Computed values

## Zn2NF (I-42d)
r²SCAN results
remark: signs depend on the cell's orientation
Pockels coefficient r41: 4.34 pm/V
Pockels coefficient r63: 4.20 pm/V

## MoZn2MgN4 (I-42m)
r²SCAN results
remark: signs depend on the cell's orientation
Pockels coefficient r63: 3.23 pm/V
Pockels coefficient r41: 2.48 pm/V

## BaGeB2Se6 (P1)
r²SCAN results
remark: signs depend on the cell's orientation
Pockels coefficient r51: 0.75 pm/V
Pockels coefficient r23: 0.54 pm/V
Pockels coefficient r63: -0.53 pm/V
Pockels coefficient r42: -0.46 pm/V
Pockels coefficient r52: -0.46 pm/V
Pockels coefficient r41: -0.46 pm/V

## BaTi2O5 (C2)
r²SCAN results
remark: signs depend on the cell's orientation
Pockels coefficient r63: -2.55 pm/V
Pockels coefficient r52: -0.26 pm/V